[r2SCAN+U] BaLaNiRuO6 (R3): net moment per formula unit = 0.00 μB